Computed values

1. LN-type zinc metatitanate, Zn 2p3/2 XPS peak: HSE06 binding energy below the valence band edge 1016.06 eV